DFT results

Within r2SCAN+rVV10, Bi3Sc4Te (Cmmm) is found to have a n(Sc 3d) per atom summed over filled states of 1.8, a centre of gravity of the occupied Sc 3d states with respect to the Fermi energy of -2.59 eV, a n(Bi 6s) per atom summed over filled states of 1.7, a centre of gravity of the occupied Bi 6s states with respect to the Fermi energy of -11.45 eV, a n(Bi 6p) per atom summed over filled states of 4.0 and a centre of gravity of the occupied Bi 6p states with respect to the Fermi energy of -2.92 eV.

Within r2SCAN+rVV10, ZnCs4S3 (P21/c) is found to have a ΔEf of -1.28 eV atom⁻¹.